Computed values

Formula & Symmetry & System & Functional & Enthalpy of formation [eV atom⁻¹] \\
\hline
As3 Pt10 Te17 & Cm & no spin & r2SCAN & -0.4 \\
Sc3Cd2In & P4/mmm & - & BEEF-vdW & -0.3 \\
CsK$_2$Au$_3$Bi$_2$ intermetallic & R-3m & - & PET-OMAD-S (machine-learned potential) & -0.3 \\
C3 N1 Ta4 & Pm-3m & - & r2SCAN & -0.8 \\
Ba1 N1 S4 V3 & P2$_1$ & - & r2SCAN & -1.5 \\
Mg$_3$Ta$_2$O$_8$ (magnesium tantalum oxide) & Cmce & - & r2SCAN & -3.0 \\
HfMo2O8 & Pmn21 & - & PBEsol & -2.5 \\
Li$_7$V$_5$O$_{12}$ (lithium vanadium oxide) & C2/m & - & r2SCAN+U & -2.5 \\